DFT results

We ran r2SCAN+rVV10 on Rb2Mg5Sb4 (Cmcm) and found that its volume of the conventional unit cell is 1334 Å³ and its number of formula units Z is 4.